First-principles data

* Pd14AgAl (Amm2): r²SCAN g(E$_{F}$) 1.10 per eV per atom
* La3Ir2Cu2Si4 (Immm): r²SCAN g(E$_{F}$) 0.55 per eV per atom
* SrMg5Ga2 (Immm): r²SCAN g(E$_{F}$) 0.38 per eV per atom
* CaNiIn4 (Cmcm): r²SCAN g(E$_{F}$) 0.33 per eV per atom
* AgMg$_{5}$Y$_{4}$ (C2/m): r²SCAN g(E$_{F}$) 0.72 per eV per atom
* In$_{5}$PtCa$_{3}$ (P-62m): r²SCAN g(E$_{F}$) 0.37 per eV per atom
* Sc$_{5}$GeS$_{5}$ (C2/m): r²SCAN g(E$_{F}$) 0.21 per eV per atom
* Nb2MnRu3 (P63/mmc): r²SCAN g(E$_{F}$) 1.03 per eV per atom